First-principles data

[HSE06] tetragonal Ga2GeSe (I-42d, #122): HSE06 minimum same-k energy spacing from the lowest conduction band to the next near the conduction band minimum (up to 5 eV) = 0.72 eV
[HSE06] monoclinic magnesium gallium tin oxide (Mg3Ga2SnO8) (P2/m, #10), carriers: electrons: HSE06 minimum same-k energy spacing from the lowest conduction band to the next near the conduction band minimum (up to 5 eV) = 2.40 eV